TlCu(SO4)2 (P-3); r²SCAN; local magnetic moment on Cu 1.04 μB
Fr2NaCmI6 (Fm-3m); r²SCAN+rVV10; Cm local moment mCm 6.80 μB
Na3TcO4 (P2/c); r²SCAN; local magnetic moment on Tc 1.04 μB
Yb5Ru2O12 (C2/m); r²SCAN; local magnetic moment on Ru -1.31 μB
MnF3 (Pm-3m); r²SCAN+U; local magnetic moment on Mn 3.47 μB [experiment: MnF3 (monoclinic, C2/c): ordered moment = 4 μB (for Mn, neutron diffraction)]
NiPt2Cu2 (C2/m); r²SCAN; local magnetic moment on Ni 0.86 μB; local magnetic moment on Pt 0.18 μB
Ni14GaAl (P4/mmm); r²SCAN; local magnetic moment on Al -0.04 μB
monoclinic CeTaO4; r²SCAN+U; local magnetic moment on Ce 0.94 μB
Na2YMnSe4 (P2/m); r²SCAN; local magnetic moment on Mn 4.06 μB
RbCr2SnO8 (C2/m); r²SCAN+U; local magnetic moment on Cr 0.42 μB
ZnCr2TiO6 (R3); r²SCAN+U; local magnetic moment on Ti 0.05 μB
La8InBi5 (I-4); r²SCAN+rVV10; local magnetic moment on In -0.06 μB
ZrTiCo2 (Fm-3m); r²SCAN; local magnetic moment on Zr -0.19 μB; local magnetic moment on Ti -0.35 μB; local magnetic moment on Co 1.47 μB
MnRh3Zn4 (P4/mmm); r²SCAN; local magnetic moment on Mn 3.86 μB
V4Cr3Rh (P4/mmm); r²SCAN; local magnetic moment on V -1.06 μB; local magnetic moment on Rh 0.20 μB
Sr3InO (P6_3/mmc); r²SCAN+rVV10; local magnetic moment on In 0.29 μB
Fe7CoN2 (Fm-3m); r²SCAN; local magnetic moment on Co 2.06 μB; local magnetic moment on N 0.06 μB
RbCaNpBr6 (P-31c); r²SCAN+rVV10; local magnetic moment on Np 3.76 μB
KNa2UBr6 (R3); r²SCAN+U; local magnetic moment on U 2.79 μB
Fe3IrAl4 (Pmmm); r²SCAN; local magnetic moment on Ir -0.09 μB
FePd3Pt2 (Cmmm); r²SCAN; local magnetic moment on Fe 3.58 μB; local magnetic moment on Pt 0.36 μB
CsRbRuF6 (P312); r²SCAN; local magnetic moment on Ru 1.19 μB
Cs3NaCr2Cl9 (P-3m1); r²SCAN+U+rVV10; local magnetic moment on Cr 3.12 μB
LaNpCl6 (P-6); r²SCAN+U; local magnetic moment on Np 3.79 μB
Cs3Ag2YF9 (P-3m1); r²SCAN; local magnetic moment on Ag 0.31 μB
KTc(PO4)2 (R-3); r²SCAN; local magnetic moment on Tc 1.18 μB
Sc3Co2Pt (P4/mmm); r²SCAN; local magnetic moment on Co 1.30 μB; local magnetic moment on Pt 0.04 μB
Ba4SrCa3 (Pmn2_1); r²SCAN; local magnetic moment on Sr -0.03 μB
CuAm3GeS7 (P6_3); r²SCAN; local magnetic moment on Cu -0.16 μB; local magnetic moment on Am 5.93 μB
CsRb(O2)Cl (Cm); r²SCAN+rVV10; local magnetic moment on O 0.32 μB
VMnRu4Si2 (R-3m); r²SCAN; local magnetic moment on V -0.09 μB; local magnetic moment on Mn 3.56 μB
CaMn6Ge6 (P6/mmm); r²SCAN; local magnetic moment on Ca -0.11 μB; local magnetic moment on Mn 2.52 μB